Calculated properties

Calculations on VWSe2Te2 (P3m1, No. 156) with rVV10 yield a DOS near E_F (about ±0.2 eV) of 0.245 states/eV per atom, a near-E_F spin polarization of -45.32 % and a largest atomic spin magnetic moment of 0.882 μ_B.
With OFR2, we obtain for CoIrNi2Si4 (cobalt iridium nickel silicide) (Pmm2, No. 25) a DOS near E_F (about ±0.2 eV) of 0.287 states/eV per atom, a near-E_F spin polarization of -19.87 % and a largest atomic spin magnetic moment of 0.353 μ_B.
Calculations on ZrNbRu2 (Fm-3m) with SCAN yield a DOS near E_F (about ±0.2 eV) of 0.896 states/eV per atom and an average electron speed at the Fermi level of 3.504 10⁵ m/s.
With mTASK, we obtain for intermetallic Ca4AuZn(101) surface (P4/mmm, No. 123) (10.5-Å-thick slab) a DOS near E_F (about ±0.2 eV) of 0.754 states/eV per atom.